rev-vdW-DF2 gives Lu$_3$SeI$_7$ [P3m1, No. 156] a net magnetic moment μ of 0.0 μB/atom. r2SCAN predicts that NaOs3O9 [P-3m1] has a volumetric mass density of 7.67 g/cm³, an E$_{hull}$ (compound itself excluded from the hull) of 28 meV/atom, an energy of cohesion of 5.11 eV/atom and a N(E$_F$) of 0.29 per eV per atom. r2SCAN gives KAgTe$_2$ [P4/nmm, No. 129] a formation energy per atom of -0.6 eV/atom. WC gives As$_{S}$ in ordered CdS$_{0.5}$Se$_{0.5}$ [P4/mmm, No. 123] (25% As doping) (remark: doubtful) a mean density of states in a window of roughly ±0.4 eV centred on E$_F$ of 0.310 states/eV per atom.